Simulation summary

* hexagonal InNiTi (space group P63/mmc, hexagonal): r2SCAN meta-GGA energy above the convex hull 96 meV/atom, crystal binding energy relative to isolated atoms 4.20 eV per atom, DOS at EF 0.55 per eV per atom, γ_bare 3.90 mJ/(mol K²), volumetric mass density 7.84 g/cc
* orthorhombic VHgS2 (space group Pmc21, orthorhombic): r2SCAN meta-GGA energy above the convex hull 36 meV/atom, crystal binding energy relative to isolated atoms 3.57 eV per atom, DOS at EF 0.18 per eV per atom, γ_bare 1.68 mJ/(mol K²), volumetric mass density 6.41 g/cc, formation energy with SOC -0.801 eV per atom
* V2Mo3 (space group R-3m): r2SCAN meta-GGA energy above the convex hull 0.0 meV/atom, crystal binding energy relative to isolated atoms 5.38 eV per atom, DOS at EF 0.57 per eV per atom, γ_bare 6.75 mJ/(mol K²), volumetric mass density 8.86 g/cc
* Mg14HfZr (space group Pm): r2SCAN meta-GGA energy above the convex hull 40 meV/atom, crystal binding energy relative to isolated atoms 2.21 eV per atom, DOS at EF 0.49 per eV per atom, γ_bare 18.4 mJ/(mol K²), volumetric mass density 2.83 g/cc, formation energy with SOC 0.037 eV per atom